Simulation summary

Crystal	Theory	Result
BaNiO3(10-10) (P63/mmc) with a ScAl3(111) (Pm-3m) overlayer	r2SCAN+rVV10	minimum distance across the interface d_min 1.77 Å; potential step due to the interface dipole 1.82 eV
MgO(100) (Fm-3m) with a TaB2(10-11) (P6/mmm) overlayer	r2SCAN+rVV10	minimum distance across the interface d_min 2.40 Å; potential step due to the interface dipole 1.75 eV
BP(110) (F-43m) with a C(110) (Fd-3m) overlayer	r2SCAN+rVV10	minimum distance across the interface d_min 1.61 Å
I-42d SiO2(100) on P21/c As2Se3(010)	r2SCAN+rVV10	minimum distance across the interface d_min 1.78 Å
Cmcm TiSi2(021) on F-43m ZnS(110)	r2SCAN+rVV10	minimum distance across the interface d_min 2.17 Å; potential step due to the interface dipole 0.381 eV
Pm-3m YPd3(110) on P213 ZrOS(110)	r2SCAN+rVV10	minimum distance across the interface d_min 2.35 Å; potential step due to the interface dipole -0.08 eV
BaZrN2(001) (P4/nmm) with a Ti(10-10) (P63/mmc) overlayer	r2SCAN+rVV10	minimum distance across the interface d_min 1.95 Å; potential step due to the interface dipole 3.10 eV
Pnma Co2Si(001) on I41md NbAs(001)	r2SCAN+rVV10	minimum distance across the interface d_min 2.39 Å
ScPO4(100) (I41/amd) with a Zr3Al3C5(0001) (P63/mmc) overlayer	r2SCAN+rVV10	minimum distance across the interface d_min 1.85 Å; potential step due to the interface dipole -1.05 eV
Cs2PtCl6(111) (Fm-3m) with a ScSi(010) (Cmcm) overlayer	r2SCAN+rVV10	minimum distance across the interface d_min 2.45 Å; potential step due to the interface dipole -3.17 eV
Pm-3m Pd3Sn(100) on P-43m Cu3NbS4(100)	r2SCAN+rVV10	minimum distance across the interface d_min 2.36 Å; potential step due to the interface dipole -0.0401 eV
RuS2(100) (Pa-3) with a MgAu(111) (Pm-3m) overlayer	r2SCAN+rVV10	minimum distance across the interface d_min 2.29 Å; potential step due to the interface dipole -0.99 eV